Task: estimate the r2SCAN result for GaPtRhSiU [P4/nmm].
Answer: unit cell volume 177.8 Å³, number of formula units Z 2 and volume per atom 17.78 Å³

Q: What does r2SCAN+U give for FeCrF6 [P21/c]?
A: The unit cell volume is 193.9 Å³ and the number of atoms in the cell is 16.

Q: What does r2SCAN give for Au8Ni [I4/mmm]?
A: The unit cell volume is 302.1 Å³ and the number of atoms in the cell is 18.

Q: What does PBE give for hexagonal CsMgCl3 [P63/mmc]?
A: The unit cell volume is 299.7 Å³ and the number of atoms in the cell is 10.

Q: What does HSE06+D3 give for AgBrHgS [Pmma]?
A: The unit cell volume (Z = 4) is 414.6 Å³.

Task: estimate the PBEsol result for Cu6SnMoS8 [F-43m].
Answer: unit cell volume (64 atoms) 1228 Å³ and volume per atom 19.19 Å³

Q: What does PBEsol give for AlY8 [I4/mmm]?
A: The unit cell volume is 519.5 Å³, the number of formula units Z is 2 and the volume per atom is 28.86 Å³.

Q: What does r2SCAN give for BiPSn4Te4 [C2/m]?
A: The unit cell volume is 612.6 Å³ and the number of atoms in the cell is 20.

Task: estimate the r2SCAN+U result for Ag2CuPtO4 [P2/m].
Answer: unit cell volume 105.0 Å³ and number of formula units Z 1

Q: What does LDA give for KP2RbZn2 [P-3m1]?
A: The unit cell volume is 142.0 Å³ and the number of atoms in the cell is 6.

Q: What does r2SCAN give for Al3N4Ti [Pm-3m]?
A: The unit cell volume (Z = 1) is 69.32 Å³.

Task: estimate the optPBE-vdW result for HfSe2 [Pnma].
Answer: unit cell volume 255.7 Å³ and number of formula units Z 4

Task: estimate the r2SCAN result for Al2Ga2SeTe5 [P1].
Answer: unit cell volume 310.8 Å³ and number of formula units Z 1

Task: estimate the r2SCAN result for Al3Ni2Ta [P4/mmm].
Answer: unit cell volume 79.73 Å³ and number of atoms in the cell 6

Q: What does PET-OMat-S (machine-learned potential) give for VSe [P63/mmc] (remark: not the ground state)?
A: The unit cell volume (4 atoms) is 71.74 Å³.

Task: estimate the PBEsol result for Pt2SeTe [P-6m2].
Answer: unit cell volume 79.56 Å³ and number of formula units Z 1